First-principles data

According to r2SCAN+rVV10, KTl2RuCl6 (space group Pmmn) has a mean Bader charge (K) of 0.87 e, a mean Bader charge (Tl) of 0.76 e, a mean Bader charge (Ru) of 1.23 e and a mean Bader charge (Cl) of -0.60 e. According to r²SCAN, Ce5Zr3O16 (space group C222) has a density of 6.67 g/cm³, an energy above competing phases of 42 meV/atom and a cohesive energy of 7.12 eV/atom.